{"formula": "Sc2NH2", "sg": "P-3m1, no. 164", "xc": "r2SCAN meta-GGA", "daylight through a 10 nm film [%]": 55, "width of hyperbolic range [eV]": 0.00, "mean interband ε2 from 800 to 2500 nm": 1.9}
{"formula": "Hf2PS2", "sg": "R-3m, no. 166", "xc": "r2SCAN+rVV10", "daylight through a 10 nm film [%]": 51, "width of hyperbolic range [eV]": 0.70, "mean interband ε2 from 800 to 2500 nm": 2.6}
{"formula": "SrAg2Al", "sg": "R-3m, no. 166", "xc": "r2SCAN meta-GGA", "daylight through a 10 nm film [%]": 53, "width of hyperbolic range [eV]": 0.21, "mean interband ε2 from 800 to 2500 nm": 15}
{"formula": "LaCuBN", "sg": "P4/nmm", "xc": "r2SCAN meta-GGA", "daylight through a 10 nm film [%]": 67, "width of hyperbolic range [eV]": 0.00, "mean interband ε2 from 800 to 2500 nm": 18}
{"formula": "BaCu2Ga", "sg": "P6_3/mmc, no. 194", "xc": "r2SCAN meta-GGA", "daylight through a 10 nm film [%]": 44, "width of hyperbolic range [eV]": 0.00, "mean interband ε2 from 800 to 2500 nm": 19}
{"formula": "Na3Hg2", "sg": "P4_2/mnm, no. 136", "xc": "r2SCAN meta-GGA", "daylight through a 10 nm film [%]": 58, "width of hyperbolic range [eV]": 0.00, "mean interband ε2 from 800 to 2500 nm": 36}
{"formula": "Sr2Au", "sg": "Pnma", "xc": "r2SCAN meta-GGA", "daylight through a 10 nm film [%]": 44, "width of hyperbolic range [eV]": 0.00, "mean interband ε2 from 800 to 2500 nm": 28}
{"formula": "Sc5O5N", "sg": "C2/m, no. 12", "xc": "r2SCAN meta-GGA", "daylight through a 10 nm film [%]": 85, "width of hyperbolic range [eV]": 0.00, "mean interband ε2 from 800 to 2500 nm": 3.6}
{"formula": "SrBi(BO3)2", "sg": "C2/c, no. 15", "xc": "r2SCAN meta-GGA", "daylight through a 10 nm film [%]": 80, "width of hyperbolic range [eV]": 0.79, "mean interband ε2 from 800 to 2500 nm": 0.58}
{"formula": "YAg2SnCl8", "sg": "P2/m", "xc": "r2SCAN+rVV10", "daylight through a 10 nm film [%]": 95, "width of hyperbolic range [eV]": 0.53, "mean interband ε2 from 800 to 2500 nm": 0.96}
{"formula": "SrAu", "sg": "Cmcm, no. 63", "xc": "r2SCAN meta-GGA", "daylight through a 10 nm film [%]": 57, "width of hyperbolic range [eV]": 0.00, "mean interband ε2 from 800 to 2500 nm": 22}
{"formula": "Y2MnFeCl2", "sg": "P3m1, no. 156", "xc": "r2SCAN+rVV10", "daylight through a 10 nm film [%]": 44, "width of hyperbolic range [eV]": 0.05, "mean interband ε2 from 800 to 2500 nm": 8.6}
{"formula": "Tl2Ba2AgO6", "sg": "C2/m, no. 12", "xc": "r2SCAN meta-GGA", "daylight through a 10 nm film [%]": 82, "width of hyperbolic range [eV]": 0.76, "mean interband ε2 from 800 to 2500 nm": 1.8}